First-principles data

CoGaNbS4 (Pm, #6)
functional: r²SCAN+rVV10
unit cell volume (Z = 6): 756.8 Å³

KBaBi (P-62m, #189)
functional: r²SCAN+rVV10
unit cell volume (Z = 3): 377.8 Å³
volume per atom: 41.98 Å³

Co2F7 (C2/c, #15)
functional: r²SCAN+U
unit cell volume: 479.5 Å³
number of atoms in the cell: 36

ZrWRe2N6 (Cmcm, #63)
functional: DFT (r2SCAN)
conventional cell volume: 457.2 Å³
number of formula units Z: 4